First-principles data

Compound  Space group  Theory  Remark  Result
Li2NbSbO6  R3, no. 146  r2SCAN  -  net magnetic moment 0.00 μB/formula unit
Fe4Rh5Zn  P4/mmm  HSEsol  another spin order may be lower  magnetic moment per formula unit 18.8 μB
Li2Se2  P63/mmc  HSE06  -  magnetic moment 0.00 μB/formula unit
GdTiNbN4  Amm2, no. 38  r2SCAN  -  total magnetic moment 0.00 μB per formula unit
LiMo4S8  P-6m2  r2SCAN  -  net moment 0.00 μB/formula unit
LiFePO4  Pnma  PBE+U  in its own antiferromagnetic order  net magnetic moment 0.00 μB/formula unit
Zr6CO2  P-31m, no. 162  r2SCAN  -  net moment 0.00 μB/formula unit
ThIrIn  P-62m, no. 189  r2SCAN  -  magnetic moment 0.00 μB per formula unit
Ag(NH3)Br  P21/m, no. 11  r2SCAN+D4  -  net magnetic moment 0.00 μB/formula unit
WMo2Cr  F-43m, no. 216  HSEsol  doubtful  magnetic moment 0.00 μB/formula unit
NdZnSbO  P4/nmm, no. 129  HSE06  4f moments left out  magnetic moment 0.00 μB per formula unit
MnGaGe  P4/nmm, no. 129  RPBE  other calculations of this phase find no net moment  magnetic moment per formula unit 2.13 μB
Mn3AgAl4  Pmmm, no. 47  LDA  another spin order may be lower  net moment per formula unit 4.75 μB
Am3SbTe2  Immm, no. 71  r2SCAN+rVV10  -  total magnetization per formula unit 20.00 μ_B
Ba4ZrN4  P-1  r2SCAN  -  total spin moment per formula unit 0.00 μB
TaCo2As3  Pnma  r2SCAN+rVV10  -  total magnetic moment 0.00 μB per formula unit